Ti3Ni2Rh (space group P2/m) by r²SCAN -> field gradient Vzz (Ni) -1.29 ×10²¹ V/m², field gradient's asymmetry (Ni) 0.68, quadrupole coupling size (Ni) 5.04 MHz, highest NQR line (Ni) 2.71 MHz, field gradient Vzz (Rh) 6.42 ×10²¹ V/m², field gradient's asymmetry (Rh) 0.44
Zr2In5 (space group P4/mbm) by r²SCAN -> field gradient Vzz (Zr) -5.78 ×10²¹ V/m², field gradient's asymmetry (Zr) 0.48, quadrupole coupling size (Zr) 24.6 MHz, highest NQR line (Zr) 7.08 MHz
MnNi6Ge (space group P4/mmm) by r²SCAN -> field gradient Vzz (Mn) -0.57 ×10²¹ V/m², field gradient's asymmetry (Mn) 0.00, quadrupole coupling size (Mn) 4.52 MHz, highest NQR line (Mn) 1.36 MHz, field gradient Vzz (Ge) -0.81 ×10²¹ V/m², field gradient's asymmetry (Ge) 0.00
Ac2Ni2Br (space group R-3m) by r2SCAN+rVV10 -> field gradient Vzz (Ac) -6.50 ×10²¹ V/m², field gradient's asymmetry (Ac) 0.00, field gradient Vzz (Ni) 3.34 ×10²¹ V/m², field gradient's asymmetry (Ni) 0.00, quadrupole coupling size (Ni) 13.1 MHz, highest NQR line (Ni) 6.55 MHz